DFT results

compound	space group	theory	result
Cs<sub>2</sub>TlBiCl<sub>6</sub> (cesium thallium bismuth chloride)	Fm-3m	r2SCAN+rVV10	unit cell volume (40 atoms) 1449 Å³
Cu<sub>2</sub>As (copper arsenide)	Fm-3m	HSE12	unit cell volume 183.8 Å³; number of atoms in the cell 12
Ru-Rh-Co-Al compound Ru<sub>3</sub>RhCo<sub>2</sub>Al<sub>6</sub>	Cmmm	PBEsol	unit cell volume (Z = 2) 303.9 Å³; volume per atom 12.66 Å³
K<sub>4</sub>La<sub>3</sub>NpTe<sub>8</sub> (potassium lanthanum neptunium telluride)	R-3m	r2SCAN+rVV10	unit cell volume (hexagonal axes) 1824 Å³; number of formula units Z 3; volume per atom 37.99 Å³
Au<sub>2</sub>Sb<sub>3</sub> (gold antimonide)	P6<sub>3</sub>/mmc	mBEEF	unit cell volume (Z = 2) 242.3 Å³
CsBiO<sub>2</sub> (cesium bismuth oxide)	C2/c	r2SCAN	unit cell volume (16 atoms) 393.0 Å³
MgCdHgZnS4	P3	PET-MAD-S 1.6 (machine-learned potential)	unit cell volume 560.9 Å³; number of atoms in the cell 24
Hf<sub>5</sub>ZnSnSb<sub>2</sub> (hafnium zinc tin antimonide)	Cmcm	r2SCAN	unit cell volume 731.5 Å³; number of atoms in the cell 36
Ca4PrO(BO3)3	Cm	r2SCAN+rVV10	unit cell volume (36 atoms) 456.8 Å³; volume per atom 12.69 Å³
HfMoWTiO<sub>8</sub>	Pm	PBEsol	unit cell volume (12 atoms) 135.9 Å³
Sc<sub>3</sub>GaO (scandium gallium oxide)	Pmmm	r2SCAN+D3(BJ)-ATM	unit cell volume (5 atoms) 82.95 Å³
K<sub>3</sub>LaBr<sub>6</sub> (potassium lanthanum bromide)	Fm-3m	PBEsol	unit cell volume 1677 Å³; number of atoms in the cell 40
Ba<sub>2</sub>AgSb (barium silver antimonide)	R3m	r2SCAN	unit cell volume (hexagonal axes, 12 atoms) 534.6 Å³
Cu-Pd-Ti compound CuPdTi<sub>2</sub>	Pm	EAM (force field)	unit cell volume 63.35 Å³; number of formula units Z 1
Pa-Tc-Sn compound PaTcSn	P-62m	r2SCAN	unit cell volume 191.2 Å³; number of formula units Z 3
10H-ZnS	P63mc	PET-OMat-S (machine-learned potential)	unit cell volume (20 atoms) 404.2 Å³; volume per atom 20.21 Å³